compound & space group & method & result \\
\hline
AgCu2TeSe & P21/m & r2SCAN & EFG V$_{zz}$ (Ag) -0.41 ×10²¹ V/m²; asymmetry parameter of the electric field gradient at Ag 0.01; EFG V$_{zz}$ (Te) -7.70 ×10²¹ V/m²; asymmetry parameter of the electric field gradient at Te 0.17; EFG V$_{zz}$ (Se) -14.1 ×10²¹ V/m²; asymmetry parameter of the electric field gradient at Se 0.46 \\
Sc$_4$RhPd$_2$In & R$\bar{3}$m & r2SCAN & EFG V$_{zz}$ (In) -3.36 ×10²¹ V/m²; asymmetry parameter of the electric field gradient at In 0.00; magnitude of the In quadrupole coupling constant 62.7 MHz; highest zero-field quadrupole resonance frequency of the In nuclei 10.5 MHz \\
ThNiSi & I41md & r2SCAN & EFG V$_{zz}$ (Th) -14.2 ×10²¹ V/m²; asymmetry parameter of the electric field gradient at Th 0.11; magnitude of the Th quadrupole coupling constant 1065 MHz; highest zero-field quadrupole resonance frequency of the Th nuclei 319 MHz; EFG V$_{zz}$ (Ni) 7.74 ×10²¹ V/m²; asymmetry parameter of the electric field gradient at Ni 0.04 \\
TaRh3Al2 & P4/mmm & r2SCAN & EFG V$_{zz}$ (Ta) -3.41 ×10²¹ V/m²; asymmetry parameter of the electric field gradient at Ta 0.00; magnitude of the Ta quadrupole coupling constant 262 MHz; highest zero-field quadrupole resonance frequency of the Ta nuclei 56.1 MHz; EFG V$_{zz}$ (Al) -0.13 ×10²¹ V/m²; asymmetry parameter of the electric field gradient at Al 0.00 \\
Ta$_5$Rh & C2/m & r2SCAN & EFG V$_{zz}$ (Rh) 9.06 ×10²¹ V/m²; asymmetry parameter of the electric field gradient at Rh 0.21 \\
MnSiF$_6$ & R$\bar{3}$ & r2SCAN+U & EFG V$_{zz}$ (Mn) -0.48 ×10²¹ V/m²; asymmetry parameter of the electric field gradient at Mn 0.00; magnitude of the Mn quadrupole coupling constant 3.86 MHz; highest zero-field quadrupole resonance frequency of the Mn nuclei 1.16 MHz; EFG V$_{zz}$ (Si) -0.094 ×10²¹ V/m²; asymmetry parameter of the electric field gradient at Si 0.00 \\
CaY$_2$Bi$_2$ & P4/mbm & r2SCAN+rVV10 & EFG V$_{zz}$ (Ca) -1.27 ×10²¹ V/m²; asymmetry parameter of the electric field gradient at Ca 0.00; magnitude of the Ca quadrupole coupling constant 1.26 MHz; highest zero-field quadrupole resonance frequency of the Ca nuclei 0.269 MHz; EFG V$_{zz}$ (Y) 3.58 ×10²¹ V/m²; asymmetry parameter of the electric field gradient at Y 0.84 \\
C$_{10}$H$_{10}$N$_2$NiS$_8$ & P2$_1$/c & r2SCAN+rVV10 & EFG V$_{zz}$ (N) -6.00 ×10²¹ V/m²; asymmetry parameter of the electric field gradient at N 0.21; magnitude of the N quadrupole coupling constant 2.97 MHz; highest zero-field quadrupole resonance frequency of the N nuclei 2.38 MHz; EFG V$_{zz}$ (Ni) -12.0 ×10²¹ V/m²; asymmetry parameter of the electric field gradient at Ni 0.55 \\
Ca$_5$Cu$_2$Zn & I4/mcm & r2SCAN & EFG V$_{zz}$ (Cu) -2.38 ×10²¹ V/m²; asymmetry parameter of the electric field gradient at Cu 0.30; magnitude of the Cu quadrupole coupling constant 12.7 MHz; highest zero-field quadrupole resonance frequency of the Cu nuclei 6.43 MHz; EFG V$_{zz}$ (Zn) -1.23 ×10²¹ V/m²; asymmetry parameter of the electric field gradient at Zn 0.00 \\
Y$_2$MnAlC & P4/mmm & r2SCAN & EFG V$_{zz}$ (Y) -16.2 ×10²¹ V/m²; asymmetry parameter of the electric field gradient at Y 0.24; EFG V$_{zz}$ (Mn) -15.8 ×10²¹ V/m²; asymmetry parameter of the electric field gradient at Mn 0.00; magnitude of the Mn quadrupole coupling constant 126 MHz; highest zero-field quadrupole resonance frequency of the Mn nuclei 37.9 MHz \\
CrFeAlB$_2$ & Amm2 & r2SCAN & EFG V$_{zz}$ (Cr) -2.59 ×10²¹ V/m²; asymmetry parameter of the electric field gradient at Cr 0.83; magnitude of the Cr quadrupole coupling constant 9.40 MHz; highest zero-field quadrupole resonance frequency of the Cr nuclei 5.21 MHz; EFG V$_{zz}$ (Fe) -1.04 ×10²¹ V/m²; asymmetry parameter of the electric field gradient at Fe 0.67 \\
Mn4As3P & Pmm2 & r2SCAN & EFG V$_{zz}$ (P) 0.68 ×10²¹ V/m²; asymmetry parameter of the electric field gradient at P 0.02 \\